Simulation summary

Mg8B5N10I [#74], point defect Ho_Mg, 8i, frac. coords. 0.2 0.25 0.03, growth conditions minimizing the defect's E_form
functional: r2SCAN with HSE06 band edges
remark: further charges may be stable
formation energy with Fermi level at valence band top (charge +1): -1.62 eV
formation energy with Fermi level at valence band top (charge -1): 5.92 eV

luzonite-type In0.25Ga0.75N, point defect N_i, assuming phase equilibrium with the bulk decomposition products
functional: r2SCAN with HSE06 band edges
remark: further charges may be stable
formation energy with Fermi level at valence band top (charge +2): 1.99 eV
formation energy with Fermi level at valence band top (charge +1): 2.70 eV
formation energy with Fermi level at valence band top (charge 0): 4.36 eV
formation energy with Fermi level at valence band top (charge -1): 6.79 eV

2H-molybdenum disulfide, point defect Zn_Mo, in the growth limit that most favours this defect
functional: r2SCAN+rVV10 with HSE06 band edges
remark: further charges may be stable
formation energy with Fermi level at valence band top (charge 0): 4.32 eV
formation energy with Fermi level at valence band top (charge -1): 4.69 eV
formation energy with Fermi level at valence band top (charge -2): 5.74 eV

olivine-type Mg2SnS4, point defect Sn_i, in the growth limit that most favours this defect
functional: r2SCAN with HSE06 band edges
remark: further charges may be stable
formation energy with Fermi level at valence band top (charge +4): -2.12 eV
formation energy with Fermi level at valence band top (charge +3): -1.51 eV
formation energy with Fermi level at valence band top (charge +2): -0.78 eV
formation energy with Fermi level at valence band top (charge +1): 1.30 eV
formation energy with Fermi level at valence band top (charge 0): 3.22 eV

zircon-type scandium arsenate, point defect O_i, in the growth limit that most favours this defect
functional: r2SCAN with HSE06 band edges
remark: further charges may be stable
formation energy with Fermi level at valence band top (charge +1): 2.17 eV
formation energy with Fermi level at valence band top (charge 0): 3.64 eV
formation energy with Fermi level at valence band top (charge -1): 6.50 eV

GaAl2N3 [Cm], Ga on Al's site, site 2a at 0.39 0 0.28, in the growth that favours it most
functional: r2SCAN with HSE06 band edges
formation energy with Fermi level at valence band top (charge 0): 0.05 eV

LiNb6Cl19 [#51], point defect O_Cl, Wyckoff position 4j (0.05, 0.5, 0.34), chemical potential limit giving the lowest defect formation energy
functional: r2SCAN+rVV10 with HSE06 band edges
formation energy with Fermi level at valence band top (charge +1): 0.97 eV
formation energy with Fermi level at valence band top (charge 0): 1.23 eV
formation energy with Fermi level at valence band top (charge -1): 2.35 eV

Na8GeAs4 [#227], substitutional vanadium on the Ge site, in the growth limit that most favours this defect
functional: r2SCAN with HSE06 band edges
remark: Its formation energy is below zero at every Fermi level, so either the crystal takes up this defect in bulk, or a competing phase that would limit it isn't listed
formation energy with Fermi level at valence band top (charge +1): -1.03 eV
formation energy with Fermi level at valence band top (charge 0): -0.34 eV

BaSr2AlO4F [I4/mcm], Si on Al's site, in the growth that favours it most
functional: r2SCAN with HSE06 band edges
remark: further charges may be stable
formation energy with Fermi level at valence band top (charge +1): -3.52 eV

orthorhombic barium orthosilicate, point defect K_Ba, Wyckoff 4c, x = 0.34, y = 0.25, z = 0.92, in the chemical potential limit that most favors the defect
functional: r2SCAN with HSE06 band edges
remark: further charges may be stable
formation energy with Fermi level at valence band top (charge +1): 1.46 eV
formation energy with Fermi level at valence band top (charge 0): 0.98 eV
formation energy with Fermi level at valence band top (charge -1): 2.10 eV

BABF (BaAl(BO3)F2) [#190], point defect K_Ba, in the growth limit that most favours this defect
functional: r2SCAN with HSE06 band edges
remark: further charges may be stable
formation energy with Fermi level at valence band top (charge 0): 1.94 eV
formation energy with Fermi level at valence band top (charge -1): 3.68 eV

Cu2CdSnTeSe3 [#8], point defect In_Cd, in the growth limit that most favours this defect
functional: r2SCAN+rVV10 with HSE06 band edges
formation energy with Fermi level at valence band top (charge +1): -0.10 eV
formation energy with Fermi level at valence band top (charge 0): 0.49 eV

2H beta-copper(I) thiocyanate, point defect H_i, in the growth limit that most favours this defect
functional: r2SCAN with HSE06 band edges
formation energy with Fermi level at valence band top (charge +1): 1.32 eV
formation energy with Fermi level at valence band top (charge 0): 1.40 eV
formation energy with Fermi level at valence band top (charge -1): 2.57 eV

Ba6Sc2Al4O15 [#13], point defect N_O, 2e position (0, 0.72, 0.25), grown under conditions most conducive to this defect
functional: r2SCAN with HSE06 band edges
remark: further charges may be stable
formation energy with Fermi level at valence band top (charge +3): -2.58 eV
formation energy with Fermi level at valence band top (charge +2): -1.66 eV
formation energy with Fermi level at valence band top (charge +1): 0.25 eV
formation energy with Fermi level at valence band top (charge 0): 2.09 eV
formation energy with Fermi level at valence band top (charge -1): 4.35 eV

wollastonite (calcium metasilicate) [#2], point defect P_Si, 2i, frac. coords. 0.23 0.11 0.31, growth conditions minimizing the defect's E_form
functional: r2SCAN with HSE06 band edges
formation energy with Fermi level at valence band top (charge +1): -3.15 eV
formation energy with Fermi level at valence band top (charge -1): 7.12 eV

MgSnP2 [#122], point defect Sn_P, in the growth limit that most favours this defect
functional: r2SCAN with HSE06 band edges
formation energy with Fermi level at valence band top (charge +2): 1.47 eV
formation energy with Fermi level at valence band top (charge +1): 1.33 eV
formation energy with Fermi level at valence band top (charge 0): 1.77 eV
formation energy with Fermi level at valence band top (charge -1): 3.05 eV

ZnGaAsS [#160], point defect Ga_Zn, in the growth limit that most favours this defect
functional: r2SCAN with HSE06 band edges
formation energy with Fermi level at valence band top (charge +1): -0.47 eV
formation energy with Fermi level at valence band top (charge -1): 2.76 eV

AgHg2AlS4 [#121], point defect V_Ag, in the growth limit that most favours this defect
functional: r2SCAN with HSE06 band edges
remark: further charges may be stable
formation energy with Fermi level at valence band top (charge +1): 0.54 eV
formation energy with Fermi level at valence band top (charge -1): 1.24 eV

MgCdTe2 [Pmc21], Te vacancy, site 2a at 0 0.16 0.63, in the growth that favours it most
functional: r2SCAN+rVV10 with HSE06 band edges
remark: further charges may be stable
formation energy with Fermi level at valence band top (charge +2): 0.02 eV
formation energy with Fermi level at valence band top (charge +1): 1.42 eV
formation energy with Fermi level at valence band top (charge 0): 2.14 eV
formation energy with Fermi level at valence band top (charge -1): 4.31 eV
formation energy with Fermi level at valence band top (charge -2): 6.40 eV
formation energy with Fermi level at valence band top (charge -3): 9.71 eV

K3Ge(OH)S3·H2O [P-1], Al on Ge's site, in equilibrium with the phases into which the crystal would decompose
functional: r2SCAN with HSE06 band edges
remark: further charges may be stable
formation energy with Fermi level at valence band top (charge 0): 2.62 eV
formation energy with Fermi level at valence band top (charge -1): 4.37 eV

Ga2GeSe [#122], point defect N_Ge, in the growth limit that most favours this defect
functional: r2SCAN with HSE06 band edges
formation energy with Fermi level at valence band top (charge +1): 1.28 eV
formation energy with Fermi level at valence band top (charge -1): 3.23 eV

beta-gallium oxide [#12], point defect Na_Ga, 4i, frac. coords. 0.34 0 0.19, growth conditions minimizing the defect's E_form
functional: r2SCAN with HSE06 band edges
remark: further charges may be stable
formation energy with Fermi level at valence band top (charge -1): 5.43 eV
formation energy with Fermi level at valence band top (charge -2): 7.33 eV

TeSe5 [#5], point defect I_Se, Wyckoff 4c, x = 0.11, y = 0.61, z = 0.34, in the chemical potential limit that most favors the defect
functional: r2SCAN+rVV10 with HSE06 band edges
formation energy with Fermi level at valence band top (charge +1): 1.18 eV
formation energy with Fermi level at valence band top (charge 0): 2.02 eV
formation energy with Fermi level at valence band top (charge -1): 2.94 eV
formation energy with Fermi level at valence band top (charge -2): 4.34 eV
formation energy with Fermi level at valence band top (charge -3): 5.36 eV

NaBa4Sb3O12 [#229], point defect Si_Sb, in the growth limit that most favours this defect
functional: r2SCAN with HSE06 band edges
remark: further charges may be stable
formation energy with Fermi level at valence band top (charge +1): 1.73 eV
formation energy with Fermi level at valence band top (charge 0): 2.36 eV
formation energy with Fermi level at valence band top (charge -1): 3.74 eV